r2SCAN+rVV10 gives ScInS3 (R3m) a G of 22 GPa and a Young's modulus of elasticity of 55 GPa.
rVV10 gives Sn3TeSe5 (R3) (+0.75% biaxial strain in the (0001) plane) a strain-induced change in total energy of 0.530 meV/atom and a half-trace of the in-plane stress tensor (compression negative) of 0.427 GPa.
r2SCAN+rVV10 shifted to the HSE06 gap gives SrHgGeS4 (Ama2) a photon energy hν at the 1 per micron onset of direct absorption of 3.40 eV, a calculated absorption onset relative to the band gap of 0.50 eV, a photon energy hν at the 10 per micron onset of direct absorption of 3.63 eV, an α_direct at λ = 589 nm of 0.00 per μm and an ideal solar cell efficiency for a 0.5 μm thick absorber with direct absorption only of 1.8 %.
r²SCAN predicts that amorphous indium zinc tin oxide (Zn/(In+Zn+Sn) = 0.2, Sn/(In+Zn+Sn) = 0.12) (remark: a learned potential made the glass) has a static dielectric constant of 16.211.
As measured, FeF2 (amorphous) has a saturation moment per atom of 1.3 μB (film, approximate; saturated at high field, below 21 K, magnetization). LAK gives rutile-type FeF2 (remark: in its own antiferromagnetic order) a magnetic moment of 0.00 μB per atom.
r2SCAN+rVV10 predicts that Cs2LiLaI6 (P-3m1) has a V/N of 43.7 Å3/atom.
r²SCAN gives Sr2Pd4ZnGe3 (P-4m2) a plasma frequency of 4.65 eV, a root-mean-square Fermi velocity of 5.64 ×10⁵ m/s, a resistivity–mean free path product (ρλ) of 13.8 ×10⁻¹⁶ Ω m², an ω_p,min of 3.73 eV, a largest principal plasma frequency of 5.05 eV and a product of resistivity and electron mean free path along the most favourable axis of 11.4 ×10⁻¹⁶ Ω m².
r²SCAN predicts that LaYCuGa (F-43m) has a 5d-projected local density of states at the Fermi level per eV per lanthanum atom of 1.03, a 4f-projected local density of states at the Fermi level per eV per lanthanum atom of 0.073, a 4d-projected local density of states at the Fermi level per eV per yttrium atom of 1.03, a 3d-projected local density of states at the Fermi level per eV per copper atom of 0.17, a 4s-projected local density of states at the Fermi level per eV per gallium atom of 0.022 and a 4p-projected local density of states at the Fermi level per eV per gallium atom of 0.19.
r2SCAN+rVV10 gives C4H5N3O2 (P21/c) a calculated bandgap of 4.23 eV.
r2SCAN+U predicts that Ba3Mn2ScO9 (P-3m1) has a magnetization of 0.43 T and a spin polarization at the Fermi level of -100 %.
r2SCAN+rVV10 gives Pd4AuTe8 (R-3m) a 5p-projected electron count per Te site in the occupied bands of 4.2 and a band center ε_5p − E_F of occupied Te states of -3.24 eV.
LAK predicts that ScAsO4 (Cmmm) has a V/N of 10.8 Å3/atom.
r2SCAN with HSE06's shift gives amorphous Ag–Ge–Sb–Se (24 at.% Ag, 5 at.% Ge, 5 at.% Sb and 66 at.% Se) (remark: a learned potential made the glass) a RI at 1550 nm of 3.711.
r²SCAN predicts that Cr6Pt (P4/mmm) has a magnetic moment of 0.08 μB per atom.
Boltzmann equation in PET-MAD, on a structure that the potential relaxed and DFT didn't predicts that Ga2OF4 (P-1) (temperature: 300) has a directionally averaged lattice contribution to the thermal conductivity at 300 K (MLFF + BTE) of 3.88 W/mK, a phonon thermal conductivity in the direction of highest conductivity at 300 K from Boltzmann transport calculations with an ML potential of 5.92 W/mK, a lowest directional lattice thermal conductivity at 300 K from the Boltzmann transport equation with a machine-learning interatomic potential of 2.76 W/mK, a κ_L anisotropy (max/min) at 300 K from the phonon BTE with an ML potential of 2.15, an isotropic average of κ_l at 300 K in the absence of isotopic disorder (MLFF-based Boltzmann transport calculation) of 3.89 W/mK and an avg. phonon linewidth/frequency (300 K, BTE, ML potential) of 3.20 %.
r²SCAN gives KCo5Se8 (C2/m) a first-neighbor distance r(Co–Se) of 2.33 angstrom and a first-neighbor distance r(K–Se) of 3.34 angstrom.
As measured, ZrSiO4 (zircon, I41/amd) has a formation enthalpy of -2033.4 kJ/mol (298 K). GGA-PBEsol predicts that ZrSiO4 (R-3m) has a formation enthalpy of -2.54 eV/atom.
r2SCAN+rVV10, against HSE06's band edges gives the Ge_{As} defect in Al7As5Se3 (Pmc2_1) an acceptor transition level relative to the valence band maximum of 0.61 eV, an ionisation energy of the defect's deepest level with respect to the closer band edge of 0.61 eV, an E_peak of the acceptor emission of 1.85 eV and a classical barrier for nonradiative carrier capture of 3.03 eV.
r2SCAN+D3(BJ) gives C14H12Cl6Si2 (P-1) (+1% biaxial strain in the (001) plane) (remark: doubtful) a direction-averaged hole mass m_h (harmonic mean) of 5.190 m_e.
r2SCAN+rVV10 predicts that SiTe2 (I-42d) (at 300 K) has a lattice contribution to the thermal conductivity of 3.2 W/mK, an isotope-pure lattice thermal conductivity (LTC) of 3.3 W/mK, a lattice thermal conductivity at a crystallite size of 100 nm of 2.3 W/mK, a lattice thermal diffusivity (D_lat) of 2.8 mm²/s, a C_V of 1.15 MJ/(m³ K) and an anharmonic linewidth/frequency (heat-capacity-weighted, %) of 0.74.
r²SCAN predicts that L21 Fe2GaV (-2.25% biaxial strain in the (001) plane, other dimensions held) has an average nearest-neighbor distance ⟨d_NN⟩ of 2.415 angstrom, a shortest center-to-vertex distance in the Ga coordination polyhedron of 2.415 angstrom and a maximum first-shell bond length around gallium of 2.415 angstrom.
r²SCAN gives HfNi2Cu (Pmmn) an average interband contribution to Im(ε) in the 800–2500 nm range of 31.
r²SCAN predicts that La2Zr2O7 pyrochlore (211) (terminated by half a layer of LaZr, with 2 O beneath) has a γ_surf of 1.64 J/m².
HSE06 predicts that Ni5Ta4O15 (P-3) (remark: the magnetic order is undecided) has a highest magnetic moment on any atom of 1.72 Bohr magnetons, a magnetization of 0.00 T and an energy advantage of parallel spin alignment over the best alternative arrangement of -4 meV per magnetic atom.
r²SCAN predicts that NiPt3 (Pmmm) has a ħω_p (intraband, unscreened) of 6.67 eV, a minimum unscreened ħω_p over polarizations of 6.13 eV, a Q_LSP (−ε′/ε″) at 633 nm of 0.71, an α_s (opaque sample) of 25 %, a T_vis of a 10 nm film of 17 % and a spectral width of the indefinite-permittivity range of 0.00 eV.
r²SCAN predicts that CuZr4S8 (F-43m) has a plasma frequency of 2.39 eV, a root-mean-square Fermi velocity of 4.15 ×10⁵ m/s and a resistivity–mean free path product (ρλ) of 36.4 ×10⁻¹⁶ Ω m².
r²SCAN gives Sr2PdSn3 (Cm) a Re ε_r at 633 nm wavelength of 3.7 and an imaginary permittivity ε″ at 633 nm of 22.
r²SCAN gives Mg2Al3Ge (R-3m) a first-neighbor distance r(Al–Ge) of 2.67 angstrom and a first-neighbor distance r(Mg–Al) of 3.14 angstrom.
r²SCAN gives trirutile-type Al2TeO6 a phonon cut-off frequency ν_max of 861 cm^-1, an ω_LO,max at Γ of 861 cm^-1, a mean phonon frequency of 476 cm^-1, a Debye temperature from the mean phonon frequency of 913 K, a largest phonon DOS gap of 0 cm^-1 and a ZPE of 88.6 meV/atom.
HSE06 gives NaNd3GeS7 (P6_3) a V/N of 22.1 Å3/atom.
r²SCAN predicts that Ca3In2Si3O12 garnet has a wavenumber of the most intense infrared band of 827 cm^-1, an integrated intensity of the strongest infrared absorption band of 4442 km/mol, a sum of infrared (IR) band intensities of 14141 km/mol and a highest infrared-active longitudinal optical mode frequency of 978 cm^-1.
r2SCAN with spin–orbit coupling gives electrons in DySI (Pmmn) an absolute Seebeck coefficient S(T = 600 K) at doping level N = 1e+18 cm⁻³ of -751 μV/K, an absolute Seebeck coefficient S(T = 600 K) at doping level N = 1e+19 cm⁻³ of -553 μV/K, an absolute Seebeck coefficient S(T = 600 K) at doping level N = 1e+20 cm⁻³ of -358 μV/K and an absolute Seebeck coefficient S(T = 600 K) at doping level N = 1e+21 cm⁻³ of -175 μV/K.